First-principles data

LiPbAs in P4/nmm by DFT (PBEsol) => lowest optical phonon at the zone centre (negative if imaginary) 45.03 cm⁻¹
CaPb3S4 in Cmmm by r2SCAN+rVV10 shifted to the HSE06 gap => calculated onset above band gap 0.33 eV, onset of direct absorption at 10 per μm 2.34 eV, direct absorption at 589 nm 6.6 per μm, efficiency of an ideal solar cell 0.5 μm thick by direct absorption 24.8 %
BaSrMg$_{2}$In$_{2}$ in P$\bar{3}$m1 by DFT (r2SCAN) => elastic constant (C11) 75.6 GPa, elastic constant (C12) 16.2 GPa, elastic constant (C13) 11.7 GPa, elastic constant (C33) 45.2 GPa, elastic constant (C44) 16.4 GPa, elastic constant (C14) -0.4 GPa
LaPdP in P63/mmc by DFT (r2SCAN) => field gradient Vzz (P) -3.81 ×10²¹ V/m², field gradient's asymmetry (P) 0.00
Sr$_{2}$Ca$_{2}$In$_{2}$N in I4$_{1}$/amd by DFT (r2SCAN) => resistivity times mean free path along worst axis 774 ×10⁻¹⁶ Ω m²
CdSe$_{0.886}$S$_{0.114}$ in F$\bar{4}$3m, random-alloy phase by r2SCAN+rVV10 => volume 28 Å³ per atom
Ba$_{2}$Pd$_{4}$BiSb$_{3}$ in P$\bar{4}$m2 by r2SCAN+rVV10 => permittivity at 633 nm (ε1) -6.0, permittivity at 633 nm (ε2) 7.9
VB$_{2}$(10$\bar{1}$1) covered by BaPd(010) by r2SCAN+rVV10 => work of separation 1.27 J/m², shortest distance across 2.79 Å, contact potential -2.62 eV
Ta$_{2}$Ni$_{3}$Ge in P6$_{3}$/mmc by DFT (r2SCAN) => bulk modulus 231 GPa
ZrMn$_{6}$Ge$_{5}$Sb in P$\bar{6}$m2 by DFT (r2SCAN) => elastic constant (C11) 237 GPa, elastic constant (C12) 75.9 GPa, elastic constant (C13) 56.6 GPa, elastic constant (C33) 275 GPa, elastic constant (C44) 78.7 GPa
MgZr$_{2}$Zn$_{3}$ in P4/mmm by DFT (r2SCAN) => mean interband ε2 from 800 to 2500 nm 34
CaRuIrP$_{2}$ in I$\bar{4}$m2 by DFT (r2SCAN) => field gradient Vzz (P) 3.25 ×10²¹ V/m², field gradient's asymmetry (P) 0.75